Calculated properties

1. Ba3Ag2Si2Te8 (001) surface (I-42d): r²SCAN+rVV10 surface energy 0.39 J/m²
2. Sr3In2P4 (Pnnm), at 300 K: r²SCAN+rVV10 median free path (heat carriers) 43 nm, median speed (heat carriers) 2.4 km/s, median lifetime (heat carriers) 14 ps
3. strontium dialuminate (C2/c), Li_Sr center: HSE06 hybrid DFT (remark: further charges may be stable) transition level above valence band (0/-1) 0.80 eV, transition level below conduction band (0/-1) 4.75 eV
4. NbRhTe4 (Pmn21): r²SCAN+rVV10 states at Fermi level with spin-orbit coupling 0.15 per eV per atom
5. BaRuZn2Ga (P4/mmm), (001) surface, ending in BaGa over RuZn2 and, on the other side, ending in RuZn2 over BaGa: r2SCAN meta-GGA mean surface energy 1.11 J/m², mean tensile surface stress averaged over directions 0.7 N/m
6. CaZnO2 (P-4m2): r2SCAN meta-GGA calculated band gap 1.65 eV
7. LaScTa2O8 (C2), -3% biaxial strain in the (100) plane, other dimensions held: GW (G₀W₀@HSE06) calculated smallest direct gap 6.065 eV
8. ordered Sn0.2Si0.8 (Imma): DFT (PBEsol) volume 22.4 Å³ per atom
9. MoHg8P15 (Cm): HSE06 hybrid DFT calculated band gap 0.00 eV
10. Zr3Cu4Sn2 (P-62m): r2SCAN meta-GGA mean interband ε2 from 800 to 2500 nm 28
11. Zn2SnSe4 (I-42m): r²SCAN+rVV10 shifted to the HSE06 gap refractive index at long wavelengths 2.66, electronic permittivity 7.05, refractive index at 589 nm 3.05, birefringence at long wavelengths 0.039, birefringence at 589 nm 0.086, onset of direct absorption at 1 per μm 2.00 eV
12. FeCo4Al (C2/m): r2SCAN meta-GGA magnetisation 1.64 T, spin polarisation at Fermi level -60 %
13. CH8CuN2O5P2 (C2/c): r²SCAN+rVV10 effective density of valence states at 300 K 2.2e+20 per cm³, distance to the next valence band of its spin 0.45 eV, distance to the valence top of the other spin 0.55 eV
14. Ga2PoSe4 (I4/m): r²SCAN+rVV10 formation energy -0.55 eV per atom
15. Ibam Ba2ZnBi2(110) on P-3m1 Nd2O2S(0001): r²SCAN+rVV10 work of separation 0.43 J/m², shortest distance across 2.77 Å, interface dipole -0.28 eV
16. K2Sc6Se9 (P-31m): r2SCAN meta-GGA density 4.08 g/cm³, energy above competing phases 17 meV/atom, cohesive energy 4.76 eV/atom, states at Fermi level 0.32 per eV per atom
17. molybdenum trifluoride (R-3c), at 600 kelvin: r²SCAN+U median free path (heat carriers) 10 nm, median speed (heat carriers) 3.0 km/s, median lifetime (heat carriers) 3.2 ps
18. C8H7ClN2 (C2/c): r²SCAN+rVV10 electrons per atom (filled shells, Cl 3p) 5.1, band centre from the valence band top (filled shells, Cl 3p) -3.51 eV
19. PbSn(PO4)2 (P21/c): r2SCAN meta-GGA electronic permittivity 3.25, ionic permittivity 9.34, refractive index 1.80, birefringence 0.017, reflectance below the gap 0.082, electronic polarisability 16.3 Å³ per formula unit
20. LiBGeS4 (C2): PBEsol+D3(BJ) (remark: doubtful: it includes the strain energy of another functional's geometry) energy relative to the I-4 order with 100% unlike pairs 152.2 meV/atom
21. IO2 (P21/c): HSE06 hybrid DFT electronic permittivity 4.78, refractive index 2.19, birefringence 0.368, reflectance below the gap 0.139, electronic polarisability 6.32 Å³ per formula unit
22. C12H22Co5O14 (P-1): r²SCAN+rVV10 electrons per atom (filled shells, O 2p) 4.9, band centre from the valence band top (filled shells, O 2p) -5.21 eV
23. RbCu2HfCl8 (P-1): r²SCAN+rVV10 volume 26.3 Å³ per atom
24. Li2IrSi3 (P63/mmc): r2SCAN meta-GGA states at the Fermi level per eV per atom of its element (Ir 5d) 0.32, states at the Fermi level per eV per atom of its element (Si 3p) 0.29